1. Sc2TeI2 [R-3m]: r2SCAN+D4 bulk modulus K 24 GPa
2. Mg₃HgS₂Se₂ [R3m, rhombohedral]: SevenNet-0 (machine-learned potential) bulk modulus K 48 GPa
3. zirconium ruthenium silicide (ZrRu₂Si) [Fm-3m, cubic]: r²SCAN bulk modulus K 237 GPa
4. Ca2Rh3Mg [R-3m]: PET-OMat-S (machine-learned potential) bulk modulus K 88 GPa
5. cesium cadmium telluride (Cs₂CdTe₂) [Ibam, orthorhombic]: GGA-PBEsol bulk modulus K 15 GPa
6. zinc manganese oxide (ZnMn₃O₇) [R-3, rhombohedral]: r2SCAN+U+rVV10 bulk modulus K 120 GPa
7. calcium cobalt germanide (Ca₃Co₄Ge₄) [I-43m, cubic]: r²SCAN bulk modulus K 82 GPa
8. intermetallic VFeIr₂ [Pmmm, orthorhombic]: GGA-PBEsol bulk modulus K 268 GPa
9. strontium ruthenium arsenide (SrRu₂As₂) [I4/mmm, tetragonal]: r²SCAN bulk modulus K 84 GPa
10. magnesium nickel nitride (MgNiN) [P4/mmm, tetragonal]: r²SCAN bulk modulus K 140 GPa
11. chromium tin selenide (CrSn₃Se₆) [R3, rhombohedral]: r2SCAN+rVV10 bulk modulus K 58 GPa
12. vanadium germanide (V₇Ge) [I4/mmm, tetragonal]: GGA-PBEsol bulk modulus K 195 GPa
13. Cd7ZnTe8 [F-43m]: r2SCAN+rVV10 bulk modulus K 44 GPa
14. intermetallic YPd₂ZnGa₂ [P-3m1, trigonal]: r²SCAN bulk modulus K 106 GPa
15. intermetallic SrMnAl₄ [Pmma, orthorhombic]: r²SCAN bulk modulus K 54 GPa
16. lanthanum aluminum germanide (La₂AlGe₂) [C2/m, monoclinic]: r²SCAN bulk modulus K 66 GPa